r2SCAN meta-GGA gives cubic Laves phase HfCr₂ a conventional cell volume (24 atoms) of 351.0 Å³.
r2SCAN meta-GGA predicts that wurtzstannite Cu₂HgGeS₄ has a conventional cell volume of 318.4 Å³ and a number of formula units Z of 2.
HSE06 hybrid DFT predicts that Eu2Hf2O7 (Fd-3m) has a conventional cell volume (88 atoms) of 1174 Å³ and a volume per atom of 13.34 Å³.
r2SCAN meta-GGA predicts that PuRuB₂ (#62) has a conventional cell volume of 199.8 Å³, a number of formula units Z of 4 and a volume per atom of 12.49 Å³.
DFT (PBE) gives cubic double perovskite Cs₂NaBiI₆ a conventional cell volume (40 atoms) of 1962 Å³ and a volume per atom of 49.05 Å³.
PET-OMAD-S (machine-learned potential) predicts that HgZnS₂ (#3) has a conventional cell volume of 236.4 Å³ and a number of formula units Z of 3.
r2SCAN meta-GGA predicts that TlPtF₆ (#148) has a conventional cell volume (hexagonal axes, 24 atoms) of 316.3 Å³.
PET-OMAD-S (machine-learned potential) predicts that SnPbSSe (#160) has a conventional cell volume (hexagonal axes) of 311.9 Å³ and a number of atoms in the cell of 12.
r2SCAN meta-GGA predicts that BaMnCoP₂ (#119) (remark: doubtful: the cells may be in different spin or electronic states, so their differences needn't come from the stated change) has a conventional cell volume of 179.4 Å³ and a number of formula units Z of 2.
MACE-MPA-0 (machine-learned potential) gives InCu₃O₂ (#67) a conventional cell volume of 378.6 Å³ and a number of atoms in the cell of 24.
r²SCAN+rVV10 gives potassium hexachlorotantalate(IV) (K₂TaCl₆) (#225) a conventional cell volume of 941.0 Å³ and a number of formula units Z of 4.
PBEsol+D3(BJ) predicts that ZnCdC₂O₆ (#148) has a conventional cell volume (hexagonal axes) of 305.8 Å³, a number of formula units Z of 3 and a volume per atom of 10.19 Å³.
r2SCAN meta-GGA gives ordered CdS₀.₂₅Se₀.₅Te₀.₂₅ (#47) a conventional cell volume (8 atoms) of 189.2 Å³.
r²SCAN+rVV10 predicts that ScGeBi₃Se₇ (#156) has a conventional cell volume (Z = 1) of 323.2 Å³.
PET-OMAD-S (machine-learned potential) predicts that Rb₂K₂AuBr₂Cl (#10) has a conventional cell volume of 294.3 Å³ and a number of atoms in the cell of 8.
PBE+U predicts that Rb4Fe3O6 (C2/m) has a conventional cell volume (26 atoms) of 529.6 Å³.
DFT (PBEsol) predicts that NaLiAu₂Ge₂ (#44) has a conventional cell volume of 225.0 Å³, a number of formula units Z of 2 and a volume per atom of 18.75 Å³.
PET-OMat-S (machine-learned potential) gives Ga₃AlN₃As (#156) a conventional cell volume of 111.0 Å³, a number of atoms in the cell of 8 and a volume per atom of 13.88 Å³.
r2SCAN meta-GGA predicts that Gd₂HgO₄ (#12) has a conventional cell volume (28 atoms) of 433.7 Å³.
DFT (PBEsol) predicts that CaNi₂Ge₂ (#139) has a conventional cell volume of 160.7 Å³, a number of atoms in the cell of 10 and a volume per atom of 16.07 Å³.
PET-MAD-S 1.6 (machine-learned potential) predicts that RhAuIn₄ (#123) has a conventional cell volume (Z = 1) of 134.3 Å³.
DFT (PBE) gives ScInN2 (P4/mmm) a conventional cell volume of 49.62 Å³ and a number of formula units Z of 1.
DFT-LDA predicts that sodium antimonide (Na₃Sb) (#25) has a conventional cell volume of 106.2 Å³, a number of atoms in the cell of 4 and a volume per atom of 26.55 Å³.
DFT (PBEsol) predicts that BaMgZn₂ (#225) has a conventional cell volume of 390.6 Å³ and a number of atoms in the cell of 16.
DFT (PBEsol) gives ordered Sc₀.₂₅Ga₀.₂₅Al₀.₅N (#6) a conventional cell volume of 92.71 Å³, a number of atoms in the cell of 8 and a volume per atom of 11.59 Å³.
DFT (PBEsol) predicts that Y₃GeF₅ (#189) has a conventional cell volume of 155.1 Å³ and a number of atoms in the cell of 9.
SevenNet-l3i5 (machine-learned potential) gives CrNi₅ (#123) a conventional cell volume of 65.57 Å³ and a number of formula units Z of 1.
r2SCAN meta-GGA predicts that Ir₂Cu₂Zn₃ (#72) has a conventional cell volume (28 atoms) of 375.8 Å³.
DFT (PBE) predicts that willemite-II Si3N4 (I-43d) has a conventional cell volume (Z = 4) of 273.3 Å³ and a volume per atom of 9.760 Å³.
DFT-LDA predicts that L12 Ni3Pd (Pm-3m) has a conventional cell volume of 44.74 Å³ and a number of atoms in the cell of 4.
r²SCAN+rVV10 gives HfNI (R-3m) a conventional cell volume (hexagonal axes, 18 atoms) of 371.3 Å³.
DFT (PBE) predicts that B2 cobalt aluminide has a conventional cell volume of 23.16 Å³ and a number of formula units Z of 1.